Within DFT-HSE06, HgZnSe2 [Pmn21] is found to have a unit cell volume (8 atoms) of 208.4 Å³.
Zr3TaC4 [Cmmm] was studied in DFT-r2SCAN, where its volume of the conventional unit cell (Z = 2) equals 200.0 Å³.
Within rev-vdW-DF2, TaVO5 [I4mm] is found to have a unit cell volume (14 atoms) of 238.1 Å³ and a volume per atom of 17.01 Å³.
MgScIrNi [F-43m] was studied in DFT-r2SCAN, where its cell volume (Z = 4) equals 243.3 Å³.
La4AlN3 [P63/mmc] was studied in DFT-r2SCAN, where its unit-cell volume equals 348.0 Å³ and its number of atoms in the cell equals 16.
Within DFT-r2SCAN, TlSi3BO8 [P-1] is found to have a unit cell volume of 332.8 Å³ and a number of formula units Z of 2.
C18H14N2S4 [P21/c] was studied in PET-OMAD-S+D3(BJ) (machine-learned potential), where its unit cell volume (Z = 2) equals 802.2 Å³ and its volume per atom equals 10.56 Å³.
BaCdZnBi2 [Cmc21] was studied in DFT-r2SCAN, where its volume of the unit cell (Z = 4) equals 639.4 Å³.
NbCo4Ag [F-43m] was studied in DFT-PBEsol, where its conventional cell volume (Z = 4) equals 291.2 Å³ and its volume per atom equals 12.13 Å³.
Within DFT-PBEsol, Lu2Al2GeSi [Imm2] is found to have a unit cell volume of 231.0 Å³ and a number of formula units Z of 2.
Within DFT (LDA), MgSn3O4 [P4mm] is found to have a unit cell volume of 134.5 Å³ and a number of formula units Z of 1.
Within DFT (LDA), HfZnNiAl [F-43m] is found to have a unit-cell volume of 225.6 Å³, a number of atoms in the cell of 16 and a volume per atom of 14.10 Å³.
Within PET-MAD-S 1.6 (machine-learned potential), Ba2PtAuAs2 [Amm2] is found to have a unit-cell volume (12 atoms) of 320.7 Å³.
ordered Ba0.5Ca0.5Y2O4 [F-43m] was studied in DFT-r2SCAN, where its unit-cell volume (56 atoms) equals 937.5 Å³.
Within DFT (LDA), GeSe [Cmcm] is found to have a conventional cell volume (8 atoms) of 170.5 Å³.
Within DFT-r2SCAN, Ba4CoTi3O11 [P4/mmm] is found to have a cell volume (Z = 1) of 253.7 Å³.
alpha-CdSO4 was studied in MS2, where its cell volume equals 147.2 Å³ and its number of formula units Z equals 2.
Within SG4, ordered Cd0.6Hg0.4Se0.2Te0.8 [I-4m2] is found to have a cell volume V of 664.6 Å³ and a number of atoms in the cell of 20.
Within r²SCANh, orthorhombic LiBH4 is found to have a volume of the conventional unit cell (Z = 4) of 205.4 Å³.
Within revTPSS, NaCrO2 [C2/m] is found to have a volume of the unit cell (Z = 2) of 81.58 Å³.
Within r²SCAN+rVV10, C10H10N8O6S [C2/c] is found to have a conventional cell volume of 1282 Å³ and a number of atoms in the cell of 140.
Within DFT-r2SCAN, CuTlS2 [P-4m2] is found to have a unit-cell volume (4 atoms) of 89.20 Å³.
rock-salt PbSe [Fm-3m] was studied in DFT-PBEsol, where its unit-cell volume (Z = 4) equals 226.3 Å³ and its volume per atom equals 28.29 Å³.
Within rev-vdW-DF2, TiOCl [Pmmn] is found to have a volume of the unit cell (Z = 2) of 96.84 Å³.